Simulation summary

Sr2ZnTeO6 (C2/m), electrons by r2SCAN + spin-orbit coupling -> highest power factor over relaxation time (300 K) 2.5 ×10¹⁰ W/(m K² s), highest power factor over relaxation time (600 K) 7.0 ×10¹⁰ W/(m K² s), highest power factor over relaxation time (900 K) 13 ×10¹⁰ W/(m K² s)
sodium metathioborate (R-3c), holes by HSE06 + spin-orbit coupling -> highest power factor over relaxation time (300 K) 8.1 ×10¹⁰ W/(m K² s), highest power factor over relaxation time (600 K) 22 ×10¹⁰ W/(m K² s), highest power factor over relaxation time (900 K) 31 ×10¹⁰ W/(m K² s)